Calculated properties

Calculations on orthorhombic HfNiSi [Pnma] with r2SCAN yield an energy of formation of -0.9 eV/atom.